Task: estimate the PET-OMat-S (machine-learned potential) result for RuMoN₂ (space group P3m1, #156).
Answer: unit cell volume (4 atoms) 47.97 Å³

Q: What does PBEsol give for Ga₄AlNAs₄ (space group I4̄m2, #119)?
A: The unit cell volume (Z = 2) is 400.1 Å³ and the volume per atom is 20.01 Å³.

Q: What does CHGNet 0.3.0 (machine-learned potential) give for HfZrTiSiO₈ (space group I4̄m2, #119)?
A: The unit cell volume is 283.5 Å³ and the number of formula units Z is 2.

Q: What does LDA give for Sc₂InAlN₄ (space group P2/m, #10)?
A: The unit cell volume is 85.03 Å³ and the number of formula units Z is 1.

Q: What does PBE give for PrPt₃Be (space group P4mm, #99)?
A: The unit cell volume (Z = 1) is 88.05 Å³ and the volume per atom is 17.61 Å³.

Task: estimate the PBE result for Ni₃FePd₅Co₃ (space group P31m, #157).
Answer: unit cell volume 156.8 Å³ and number of atoms in the cell 12

Task: estimate the HSE06 result for HfPd₈ (space group I4/mmm, #139).
Answer: unit cell volume (Z = 2) 276.7 Å³

Task: estimate the HSE06+D3 result for LiBa4Ta3O12 (space group P63mc).
Answer: unit cell volume 538.8 Å³, number of formula units Z 2 and volume per atom 13.47 Å³

Q: What does PBEsol give for YAgTeSe (space group P2/m, #10)?
A: The unit cell volume (Z = 2) is 203.4 Å³.

Task: estimate the r²SCAN result for MnFe2As3 (space group Cmc21).
Answer: unit cell volume (24 atoms) 360.0 Å³ and volume per atom 15.00 Å³

Q: What does r²SCAN give for A15 V₃Au (space group Pm3̄n, #223)?
A: The unit cell volume (Z = 2) is 113.4 Å³.

Task: estimate the EAM (force field) result for TaMo8 (space group I4/mmm).
Answer: unit cell volume 284.9 Å³ and number of formula units Z 2

Task: estimate the r2SCAN+rVV10 result for K₂NiFeO₄ (space group I4̄, #82).
Answer: unit cell volume (Z = 2) 238.2 Å³

Task: estimate the PBEsol result for Fe₂AsCl (space group P6̄m2, #187).
Answer: unit cell volume 61.57 Å³ and number of atoms in the cell 4

Q: What does rev-vdW-DF2 give for AlInTe₃ (space group R3m, #160)?
A: The unit cell volume (hexagonal axes, Z = 3) is 477.5 Å³.

Task: estimate the r²SCAN result for K₃MnH₆ (space group Fm3̄m, #225).
Answer: unit cell volume (40 atoms) 580.8 Å³ and volume per atom 14.52 Å³